Ca$_4$TlPb$_3$ (P4/mmm, #123) | r²SCAN | L* (CIELAB colour) 85 | a* (CIELAB colour) 2 | b* coordinate in CIELAB colour space 28 | metric chroma C*$_{ab}$ 28
CdZn$_2$S$_3$ (Cc, #9) | r²SCAN | incompressibility 72 GPa
germanium tetrafluoride (I-43m, #217) | vdW-DF-cx | theoretical direct band gap 5.480 eV
Mn$_4$Sb$_3$Te (P-6m2, #187) | r²SCAN | E$_{form}$ -0.28 eV atom⁻¹
silver manganese fluoride AgMnF6 (No. 139) | r2SCAN+U | average Bader volume per Ag atom 14.6 Å^3 | average Bader volume per Mn atom 6.3 Å^3 | average Bader volume per F atom 15.2 Å^3
Rb$_2$Ba(SeO$_3$)$_2$ (R-3m, #166) | r2SCAN+rVV10 | magnitude of the Ba quadrupole coupling constant 13.5 MHz | frequency of the uppermost Ba NQR line 6.76 MHz | Se-site V$_{zz}$ -34.3 ×10²¹ V/m² | Se-site field-gradient asymmetry parameter 0.00 | O-site V$_{zz}$ 13.0 ×10²¹ V/m² | O-site field-gradient asymmetry parameter 0.12
Na$_2$Fe$_3$Cl$_8$ (R-3, #148) | r2SCAN+U | magnetization M 0.00 μB per atom
Be2Ge2P3Sb (C2) | r²SCAN | harmonic mean of the directional hole effective masses 0.207 mₑ
La$_2$NiIn$_8$ (P4/mmm, #123) | r²SCAN | La-site V$_{zz}$ 1.24 ×10²¹ V/m² | La-site field-gradient asymmetry parameter 0.00 | magnitude of the La quadrupole coupling constant 6.19 MHz | frequency of the uppermost La NQR line 1.33 MHz | Ni-site V$_{zz}$ -1.90 ×10²¹ V/m² | Ni-site field-gradient asymmetry parameter 0.00
In$_3$NbO$_7$ (C222$_1$, #20) | GGA-PBEsol | E$_{form}$ -1.94 eV atom⁻¹
K$_3$H$_2$F (Immm, #71), at 1.5 gigapascals | r2SCAN+D3(BJ) | frequency of the lowest Γ-point optical mode (negative values denote imaginary frequencies) 106.2 cm^-1 | direction-averaged optical dielectric constant 2.400 | isotropically averaged refractive index n(λ → ∞) 1.549
A15 Nb$_3$Au, +1% biaxial (110) strain at constant perpendicular cell length | PET-MAD-S 1.6 (machine-learned potential) | frequency of the lowest Γ-point optical mode (negative values denote imaginary frequencies) 43.13 cm^-1